Computed values

rev-vdW-DF2 predicts that AgZnHgI5 [P1] has an electron effective mass of 0.34 electron masses.

PBEsol predicts that rhombohedral K2Rb2SeTe [R3m] has an electron effective mass of 0.30 electron masses.